Task: estimate the GGA-PBEsol result for brannerite-type zinc metavanadate (-1.5% biaxial strain in the (010) plane) (remark: doubtful).
Answer: effective mass of electrons 2.66 mₑ

Task: estimate the r²SCAN result for PbZrO3 (lead zirconate) in No. 38.
Answer: effective mass of electrons 0.37 mₑ

Task: estimate the r²SCAN result for Ni4CaAs3 in No. 123.
Answer: bare conduction-electron plasma energy E_p 4.49 eV, lowest principal unscreened plasma frequency 3.77 eV, first (lowest) plasmon energy 18.18 eV, localized surface plasmon resonance quality factor −ε_1/ε_2 at 633 nm 0.17, solar absorptance of an opaque sample 44 % and luminous transmittance T_lum for a 10 nm thin film 36 %

Q: What does r²SCAN give for YCo4Ga in Cmmm?
A: The mass per unit volume is 7.53 g/cm³, the formation energy ΔE_cp relative to the most competing phases is 19 meV/atom, the cohesive energy of the solid is 4.55 eV/atom and the density of states at the Fermi energy is 0.50 per eV per atom.

Q: What does MACE-MPA-0 (machine-learned potential) give for Pt4MoCr in No. 123?
A: The largest normal-mode wavenumber at the simulation cell's Brillouin-zone center is 242.9 cm-1.

Task: estimate the r²SCAN+rVV10 result for La2Ca2Sb2N in No. 139.
Answer: occupation n_5d per La atom 2.0, occupied La 5d band centre relative to E_F -2.63 eV, occupation n_4f per La atom 0.2, occupied La 4f band centre relative to E_F -2.28 eV, occupation n_5s per Sb atom 1.6 and occupied Sb 5s band centre relative to E_F -9.58 eV

Task: estimate the r²SCAN result for Nb4BaO6 in No. 123.
Answer: a-axis length 4.191 angstrom, c-axis lattice parameter 8.215 angstrom, mass per unit volume 6.961 g/cm³ and mean distance to the closest neighbouring atom 2.166 angstrom
Measurements on it find a = 4.182, c = 8.213 Å (X-ray diffraction).

Task: estimate the r²SCAN result for VK2S2F in No. 10.
Answer: mass per unit volume 2.08 g/cm³, formation energy ΔE_cp relative to the most competing phases 101 meV/atom and cohesive energy of the solid 3.98 eV/atom

Task: estimate the r²SCAN result for CdAuCe in No. 189.
Answer: CIE L* 78 and colour coordinate b* 1

Task: estimate the r²SCAN with HSE06 band edges result for a vacancy on the Sr sublattice (V_Sr) in SrGe2P2 in No. 105 (site 2a at 0 0 0, in the growth that favours it most).
Answer: energy of formation for net charge 0 with the electron chemical potential at the VBM 1.64 eV, energy of formation for net charge -1 with the electron chemical potential at the VBM 1.65 eV and energy of formation for net charge -2 with the electron chemical potential at the VBM 1.70 eV

Task: estimate the r²SCAN with HSE06 band edges result for an O-on-N substitution (O_N) in TiMg3BaN4 in No. 8 (site 2a at 0.25 0 0.85, in the growth that favours it most) (remark: further charges may be stable).
Answer: energy of formation for net charge +1 with the electron chemical potential at the VBM -1.88 eV and energy of formation for net charge 0 with the electron chemical potential at the VBM 1.41 eV

Q: What does GW (G0W0 from r²SCAN) give for NaNbO7Se2 in No. 36?
A: The computed minimum direct band gap is 4.88 eV, the Z(VBM) is 0.76, the Z factor at the conduction band edge is 0.78, the computed band gap including spin-orbit coupling is 4.87 eV and the computed minimum vertical band gap in the presence of SOC is 4.87 eV.

Task: estimate the r²SCAN+rVV10 result for ZnInF5·7H2O in No. 2.
Answer: distance between the nearest oxygen and hydrogen atoms 0.97 angstrom, distance between the nearest hydrogen and fluorine atoms 1.60 angstrom, distance between the nearest zinc and oxygen atoms 2.03 angstrom and distance between the nearest indium and fluorine atoms 2.06 angstrom

Q: What does r²SCAN give for MnTmGe in No. 189?
A: The average QTAIM charge of Tm is 1.50 e, the average QTAIM charge of Mn is 0.19 e and the average QTAIM charge of Ge is -1.69 e.

Q: What does r²SCAN+U give for Fe8MnZn3O16 in No. 115?
A: The largest atomic magnetic moment is 4.01 μ_B, the spontaneous magnetization is 0.00 T and the energy of the lowest non-ferromagnetic order relative to the ferromagnetic state is -64 meV per magnetic atom.

Q: What does r²SCAN + spin-orbit coupling give for SnBeAsP in No. 9 (remark: The undoped crystal's own electrons and holes change the coefficient by 10 μV/K or more up to 10¹⁸ per cm³ at 900 K, and the second set's often at heavier doping and lower temperature too. Those values hang on the gap, and on giving electrons and holes the same relaxation time. r2SCAN usually makes a gap too narrow. HSE06 gives these bands a gap of 1.34 eV)?
A: The thermopower S (undoped, T = 600 K) is 10 μV K⁻¹ and the thermopower S (undoped, T = 900 K) is 10 μV K⁻¹.